Crystal  Symmetry  Theory  Result
ordered SnTe0.5Se0.5  R3m  r²SCAN+rVV10  shear modulus 11.4 GPa; Young's modulus 29.7 GPa; Poisson ratio 0.30; density 5.90 g/cm³; hydrostatic bulk modulus 22.6 GPa; universal anisotropy index 1.2
Rb2Sn(PO4)2  P-3  r2SCAN  shear modulus 23.3 GPa; Young's modulus 60.0 GPa; Poisson ratio 0.29; density 3.79 g/cm³; hydrostatic bulk modulus 46.7 GPa; universal anisotropy index 1.0
Cr3Se2S2  C2/m  r2SCAN  shear modulus 39.4 GPa; Young's modulus 101 GPa; Poisson ratio 0.29; density 4.86 g/cm³; hydrostatic bulk modulus 78.8 GPa; universal anisotropy index 0.50
Ru4Al3P  Pmmm  r2SCAN  shear modulus 125 GPa; Young's modulus 319 GPa; Poisson ratio 0.27; density 8.30 g/cm³; hydrostatic bulk modulus 231 GPa; universal anisotropy index 0.07
Ca2Ir2GaSi  P4mm  r2SCAN  shear modulus 52.5 GPa; Young's modulus 128 GPa; Poisson ratio 0.22; density 7.64 g/cm³; hydrostatic bulk modulus 69.8 GPa; universal anisotropy index 0.96
MnOF2  P21/c  r²SCAN+U  shear modulus 19.7 GPa; Young's modulus 49.9 GPa; Poisson ratio 0.27; density 3.44 g/cm³; hydrostatic bulk modulus 33.0 GPa; universal anisotropy index 2.1
Ba2ZnIn3  Cm  r²SCAN+rVV10  shear modulus 24 GPa; Young's modulus 58 GPa
CsCl-type TbZn  -  r2SCAN  shear modulus 32.5 GPa; Young's modulus 83.4 GPa; Poisson ratio 0.28; density 8.25 g/cm³; hydrostatic bulk modulus 64.1 GPa; universal anisotropy index 0.66
LaMg2Sn  P4/mmm  r2SCAN  shear modulus 36.0 GPa; Young's modulus 86.2 GPa; Poisson ratio 0.20; density 4.73 g/cm³; hydrostatic bulk modulus 46.4 GPa; universal anisotropy index 0.48
TiNiIr  P63/mmc  r2SCAN  shear modulus 109 GPa; Young's modulus 285 GPa; Poisson ratio 0.31; density 12.6 g/cm³; hydrostatic bulk modulus 251 GPa; universal anisotropy index 0.32
Ti5MnPt6  Immm  r2SCAN  shear modulus 96.4 GPa; Young's modulus 250 GPa; Poisson ratio 0.29; density 13.3 g/cm³; hydrostatic bulk modulus 202 GPa; universal anisotropy index 0.70
Sr6Ir5O15  R32  r2SCAN  shear modulus 41.2 GPa; Young's modulus 109 GPa; Poisson ratio 0.33; density 8.04 g/cm³; hydrostatic bulk modulus 100 GPa; universal anisotropy index 0.94